r2SCAN+rVV10 predicts that Hf2Ti7MnNb2N12 in Cm, monoclinic (two solute atoms near each other) (remark: doubtful: it includes the strain energy of another functional's geometry) has a pair interaction energy E_int (negative values indicate attraction) of 0.188 eV.

r2SCAN+rVV10 predicts that Pm-3m RuAl(100) on I-42d ZnSiAs2(100) (remark: this method failed a lab check: work of separation) has a W_sep of 4.05 J m⁻².

r²SCAN predicts that BiInGa2S6 in C2/c, monoclinic has an effective mass of holes at 16° to the bc-plane normal of 0.83 m0, a hole effective mass at 16° from the c axis of 1.9 m0 and a b-axis hole effective mass of 2.3 m0.

r2SCAN+U shifted to the HSE06 gap gives inverse spinel nickel aluminate in Imma, orthorhombic a refractive index n_a at 589 nm of 1.80, a real part of the refractive index for E ∥ b at 589 nm of 1.80 and a refractive index for 589 nm light polarised parallel to the c-axis of 1.81. As measured, NiAl2O4 (Fd-3m) has a refractive index of 1.875 (at 589 nm).

r²SCAN gives CaNi4Si6 in I-42m, tetragonal an imaginary dielectric function ε_2 (interband only) at 0.5 eV of 40, an imaginary dielectric function ε_2 (interband only) at 0.75 eV of 48, an imaginary dielectric function ε_2 (interband only) at 1 eV of 34, an imaginary dielectric function ε_2 (interband only) at 1.25 eV of 24, an imaginary dielectric function ε_2 (interband only) at 1.5 eV of 17 and an imaginary dielectric function ε_2 (interband only) at 2 eV of 14.

r²SCAN predicts that Tl2CaP4O12 in I-4, tetragonal has a conduction-band effective mass of 1.30 m0.

r2SCAN+rVV10 predicts that TlPbPO4 in P21/m, monoclinic has an energy separation ΔE to the next valence band of 0.00 eV.

r2SCAN+U predicts that Li4FeW3O12 in P2, monoclinic has a convex hull distance ΔE_hull of 55 meV atom⁻¹ and a mass density of 6.32 g/cc.

HSE predicts that Cs2BaSn2Te4 in C2/m, monoclinic has a calculated E_gap of 1.1 eV.

MS2 gives BaZnPb2 in I4/mmm a D(E) averaged from about 0.2 eV below to about 0.2 eV above E_F of 0.489 states/eV per atom.

r²SCAN gives BaCu2As2 in P4/mmm a size of the Cu NMR quadrupolar coupling C_Q of 5.96 MHz, a highest-frequency Cu NQR line of 2.99 MHz, a V_zz at the As nucleus of 13.1 ×10²¹ V/m², an EFG asymmetry parameter η at the As site of 0.00, a size of the As NMR quadrupolar coupling C_Q of 98.6 MHz and a highest-frequency As NQR line of 49.3 MHz.

r2SCAN+U predicts that a chemically disordered alloy of GdNi0.25Fe0.75O3 in Pnma, orthorhombic has a mean atomic volume of 11 Å^3/atom.

HSE06 + SOC predicts that holes in the valence band of Rb3CuO2 in P21/c, monoclinic (remark: The holes are so heavy that they may hop rather than move in bands, which the calculation assumes) has a (PF/τ)_max (300 K) of 2.0 ×10¹⁰ W/(m K² s), a (PF/τ)_max (600 K) of 2.0 ×10¹⁰ W/(m K² s) and a (PF/τ)_max (900 K) of 1.8 ×10¹⁰ W/(m K² s).

GGA-PBEsol gives Fe5Pt3 in I4/mmm a C13 of 175.8 GPa, a C33 of 279.2 GPa, a C44 of 94.02 GPa, a maximum site-projected spin moment of 2.778 μ_B, a Poisson's ratio (Voigt–Reuss–Hill average) of 0.341 and a polycrystalline longitudinal sound velocity of 4.745 km/s.

r²SCAN gives Ru3O4 in C2/m, monoclinic a net magnetization of 0.0 μB per atom.

r²SCAN gives Li6Cl2IBr3 in P1, triclinic a mean interatomic distance between bromine and its 4 nearest neighbouring atoms of 2.539 Å.

r2SCAN+U+rVV10 gives Rb2NaNiBr6 in R-3m, rhombohedral a size of the Na NMR quadrupolar coupling C_Q of 0.366 MHz, a highest-frequency Na NQR line of 0.183 MHz, a V_zz at the Ni nucleus of 0.07 ×10²¹ V/m², an EFG asymmetry parameter η at the Ni site of 0.00, a size of the Ni NMR quadrupolar coupling C_Q of 0.286 MHz and a highest-frequency Ni NQR line of 0.143 MHz.

PET-MAD-S 1.6 (machine-learned potential) gives Pt5Pd in Cmmm, orthorhombic a mean atomic volume of 15 Å^3/atom.

r²SCAN gives a dilute Te solute in Hf2PdSb3 in P-4m2 (remark: it replaces Pd; with a chemical potential of -1.09 eV for the replaced atom) an E_sol relative to the pure solute element of -1.03 eV.

r2SCAN+U predicts that delafossite CuFeO2 in R-3m (at 600 K) has a lattice thermal conductivity (k_L) of 9.3 W/m·K, an isotopically pure lattice thermal conductivity of 9.4 W/m·K, a phonon thermal conductivity for a grain size of 100 nm of 6.2 W/m·K, a lattice thermal diffusivity (D_lat) of 2.7 mm²/s, a constant-volume volumetric heat capacity ρc_v of 3.40 MJ/(m³ K) and a heat-capacity-weighted relative anharmonic linewidth (% of phonon frequency) of 5.1.

r2SCAN+rVV10 predicts that Al4GeSe3S in P1 has a G of 29 GPa and a Young's modulus (Y) of 73 GPa.

r2SCAN + SOC predicts that La2Ni16Zn in R3m has a dimensionless magnetic hardness (κ) of 2.83, an upper limit of the energy product of 22 kJ/m³ and a magnetization due to electron spin of 0.33 T.

r²SCAN gives Co5Ir in R-3m a mass density of 11.54 g/cc, a cohesive energy of the solid of 5.06 eV/atom and a DOS(E_F) of 0.70 per eV per atom.

HSE06+BSE gives tetragonal yttrium oxyfluoride a binding energy E_b of the lowest-energy direct exciton of 1.049 eV, a lowest bright exciton energy of 6.109 eV and a BSE refractive index at 589 nm of 1.894. Experiment gives YOF (P4/nmm) a refractive index of 1.728 (tetragonal, at 589 nm, middle principal value).

r²SCAN gives orthorhombic praseodymium scandate (T = 300 K) a size of cubic forces relative to harmonic forces in per cent for classical thermal motion of 14, a four-phonon percentage of the total scattering rate of heat-carrying phonons of 8 and a Wigner coherence term as a percentage of total κ_L of 7.

r2SCAN+D3 gives NaCrSi2O6 in C2/c, monoclinic a C33 of 308 GPa, a C44 of 76.0 GPa and a C66 of 105 GPa.

r2SCAN+rVV10 gives beta-vanadium pentoxide in P21/m, monoclinic a number of 3d electrons per vanadium atom in filled states of 2.9, a DOS-weighted average of E − E_VBM over occupied V 3d states of -3.28 eV, a number of 2p electrons per oxygen atom in filled states of 4.7 and a DOS-weighted average of E − E_VBM over occupied O 2p states of -2.43 eV.

GW (G0W0@r2SCAN) predicts that Mg2AsN3 in Cmc21, orthorhombic has a calculated E_gap of 4.7 eV.

HISS predicts that LaAgTe in P4/nmm, tetragonal (under uniaxial strain of +1.5% in the [100] direction) has a lowest zone-centre optic mode frequency (negative when imaginary) of 38.15 cm⁻¹.

r²SCAN predicts that WRuAl in Cmcm, orthorhombic has a DOS at the Fermi level of 0.38 per eV per atom.

r2SCAN+U predicts that MnCrF5 in C2/c, monoclinic has an n-type DOS effective mass of 7.4 m0, an effective density of states in the conduction band at 300 K of 5.1e+20 cm⁻³, a separation between the lowest conduction band and the next one of the same spin of 0.47 eV, a separation between E_c↑ and E_c↓ of 1.26 eV, a hole effective mass m_p* of 1.9 m0 and a hole DOS effective mass of 3.1 m0.

r2SCAN+U+rVV10 predicts that K3VBr6 in R-3c, rhombohedral has an rms displacement of K along c at 298 K of 0.195 Å, a √⟨u_⊥c²⟩ of K at 298 K of 0.167 Å, an rms displacement of V along c at 298 K of 0.139 Å, a √⟨u_⊥c²⟩ of V at 298 K of 0.118 Å, an rms displacement of Br along c at 298 K of 0.168 Å and a √⟨u_⊥c²⟩ of Br at 298 K of 0.153 Å.